{"formula": "WMo", "sg": "Imma", "xc": "MACE-MPA-0 (machine-learned potential)", "volume of the conventional unit cell [Å³]": 126.8, "number of formula units Z": 4, "volume per atom [Å³]": 15.85}
{"formula": "Sc2GaAlO6", "sg": "P-6m2", "xc": "LDA", "volume of the conventional unit cell [Å³]": 104.0, "number of formula units Z": 1}
{"formula": "TlRb2SbCl6", "sg": "#14", "xc": "r2SCAN+rVV10", "volume of the conventional unit cell [Å³]": 646.0, "number of atoms in the cell": 20}
{"formula": "Cd3ZnSSe2Te", "sg": "#8", "xc": "r2SCAN", "volume of the conventional unit cell (16 atoms) [Å³]": 443.1}
{"formula": "tetragonal perovskite TcSrO3", "xc": "r2SCAN", "volume of the conventional unit cell [Å³]": 247.4, "number of atoms in the cell": 20}
{"formula": "YInN2", "sg": "C2/m", "xc": "SevenNet-l3i5+D3(BJ) (machine-learned potential)", "volume of the conventional unit cell (24 atoms) [Å³]": 326.5}
{"formula": "HfGe2", "sg": "#63", "xc": "SevenNet-0 (machine-learned potential)", "volume of the conventional unit cell (Z = 4) [Å³]": 218.1}
{"formula": "RuCaBa2O6", "sg": "#225", "xc": "SevenNet-0 (machine-learned potential)", "remark": "not the ground state", "volume of the conventional unit cell (Z = 4) [Å³]": 602.1}
{"formula": "Sr3PBi", "sg": "Pm-3m", "xc": "PBEsol", "volume of the conventional unit cell (Z = 1) [Å³]": 185.4}
{"formula": "Sn2AuNi3", "sg": "#164", "xc": "PBE", "volume of the conventional unit cell [Å³]": 91.89, "number of formula units Z": 1}
{"formula": "GeSi3C6", "sg": "R3m", "xc": "rev-vdW-DF2", "volume of the conventional unit cell (hexagonal axes, 30 atoms) [Å³]": 304.9}
{"formula": "FeV3", "sg": "#223", "xc": "PBEsol", "volume of the conventional unit cell [Å³]": 96.69, "number of atoms in the cell": 8}
{"formula": "rock-salt GdS", "xc": "MACE-MPA-0 (machine-learned potential)", "remark": "not the ground state", "volume of the conventional unit cell (8 atoms) [Å³]": 177.5, "volume per atom [Å³]": 22.19}
{"formula": "NbFeO2F4", "sg": "#7", "xc": "r2SCAN+U+rVV10", "volume of the conventional unit cell [Å³]": 633.6, "number of atoms in the cell": 48}
{"formula": "CdCaCu4Si2Te8", "sg": "#38", "xc": "HSE06", "volume of the conventional unit cell (Z = 2) [Å³]": 932.0, "volume per atom [Å³]": 29.12}
{"formula": "Ti2ZrN3", "sg": "#71", "xc": "PET-OMat-S (machine-learned potential)", "volume of the conventional unit cell [Å³]": 126.6, "number of formula units Z": 2}
{"formula": "HfSi", "sg": "#63", "xc": "PBE", "volume of the conventional unit cell [Å³]": 141.8, "number of formula units Z": 4, "volume per atom [Å³]": 17.72}
{"formula": "Ru3ZrB", "sg": "#221", "xc": "PBEsol", "volume of the conventional unit cell [Å³]": 67.98, "number of formula units Z": 1}
{"formula": "LiAsTeO6", "sg": "#146", "xc": "r2SCAN", "volume of the conventional unit cell (hexagonal axes) [Å³]": 267.6, "number of atoms in the cell": 27, "volume per atom [Å³]": 9.910}
{"formula": "ZrSi2", "sg": "#181", "xc": "HISS+SOC", "volume of the conventional unit cell [Å³]": 146.9, "number of formula units Z": 3}
{"formula": "Sc2FeSi2", "sg": "#127", "xc": "r2SCAN", "remark": "doubtful", "volume of the conventional unit cell [Å³]": 163.9, "number of atoms in the cell": 10, "volume per atom [Å³]": 16.39}
{"formula": "β1-Ni3Si", "xc": "PET-OMat-S (machine-learned potential)", "volume of the conventional unit cell (Z = 1) [Å³]": 42.87}
{"formula": "AlMnSi", "sg": "#22", "xc": "PBE", "volume of the conventional unit cell (Z = 8) [Å³]": 294.0}
{"formula": "Sr2La2S3OCl2", "sg": "#6", "xc": "HSE06", "volume of the conventional unit cell [Å³]": 371.1, "number of formula units Z": 1}